r2SCAN+rVV10 run on LiCa2BiSe4 (No. 10) finished: mean Bader basin volume (Li) = 4.2 Å³, mean Bader basin volume (Ca) = 13.8 Å³, mean Bader basin volume (Bi) = 22.8 Å³, mean Bader basin volume (Se) = 36.5 Å³
r²SCAN run on Na4CdPt3O8 (No. 12) finished: mean Bader basin volume (Na) = 8.1 Å³, mean Bader basin volume (Cd) = 15.8 Å³, mean Bader basin volume (Pt) = 15.2 Å³, mean Bader basin volume (O) = 12.7 Å³
r2SCAN+U run on MnInMoF6 (No. 163) finished: mean Bader basin volume (Mn) = 10.4 Å³, mean Bader basin volume (In) = 30.7 Å³, mean Bader basin volume (Mo) = 13.3 Å³, mean Bader basin volume (F) = 16.6 Å³
r²SCAN run on Pd4Pt (No. 166) finished: mean Bader basin volume (Pd) = 14.8 Å³, mean Bader basin volume (Pt) = 16.1 Å³
r2SCAN+rVV10 run on Hf2ZrS6 (No. 12) finished: mean Bader basin volume (Hf) = 12.0 Å³, mean Bader basin volume (Zr) = 12.2 Å³, mean Bader basin volume (S) = 28.6 Å³
r²SCAN run on PrPd2Si2 (No. 139) finished: mean Bader basin volume (Pr) = 19.4 Å³, mean Bader basin volume (Pd) = 19.0 Å³, mean Bader basin volume (Si) = 16.1 Å³
r²SCAN run on CsSr2BiO5 (No. 71) finished: mean Bader basin volume (Cs) = 32.3 Å³, mean Bader basin volume (Sr) = 17.4 Å³, mean Bader basin volume (Bi) = 12.4 Å³, mean Bader basin volume (O) = 15.9 Å³
r²SCAN run on Pt13In9 (No. 12) finished: mean Bader basin volume (Pt) = 19.5 Å³, mean Bader basin volume (In) = 15.0 Å³
r2SCAN+rVV10 run on Ga2SnGeS6 (Fdd2) finished: mean Bader basin volume (Ga) = 11.9 Å³, mean Bader basin volume (Sn) = 26.0 Å³, mean Bader basin volume (Ge) = 13.2 Å³, mean Bader basin volume (S) = 28.8 Å³
r²SCAN run on Ca3Si4 (P63/m) finished: mean Bader basin volume (Ca) = 14.4 Å³, mean Bader basin volume (Si) = 28.3 Å³
r²SCAN run on MgPdZn3 (No. 11) finished: mean Bader basin volume (Mg) = 6.5 Å³, mean Bader basin volume (Pd) = 22.5 Å³, mean Bader basin volume (Zn) = 16.6 Å³
r2SCAN+rVV10 run on BaHgSiSe4 (Ama2) finished: mean Bader basin volume (Ba) = 27.8 Å³, mean Bader basin volume (Hg) = 26.0 Å³, mean Bader basin volume (Si) = 8.2 Å³, mean Bader basin volume (Se) = 35.1 Å³
r²SCAN run on Y2IrZn (No. 11) finished: mean Bader basin volume (Y) = 16.6 Å³, mean Bader basin volume (Ir) = 32.7 Å³, mean Bader basin volume (Zn) = 23.1 Å³
r²SCAN run on Gd4Co3Ga16 (No. 123) finished: mean Bader basin volume (Gd) = 17.0 Å³, mean Bader basin volume (Co) = 14.4 Å³, mean Bader basin volume (Ga) = 17.9 Å³
r2SCAN+U run on Li2MnGeO4 (No. 31) finished: mean Bader basin volume (Li) = 3.0 Å³, mean Bader basin volume (Mn) = 12.0 Å³, mean Bader basin volume (Ge) = 7.8 Å³, mean Bader basin volume (O) = 15.8 Å³
r²SCAN run on Y4AgAl12 (No. 229) finished: mean Bader basin volume (Y) = 16.2 Å³, mean Bader basin volume (Ag) = 29.5 Å³, mean Bader basin volume (Al) = 19.4 Å³